DFT results

Within LAK, cubic Mg2Ge is found to have a unit cell volume (12 atoms) of 261.0 Å³.

Sc2SeP (P63/mmc) was studied in WC, where its unit cell volume equals 152.1 Å³ and its number of atoms in the cell equals 8.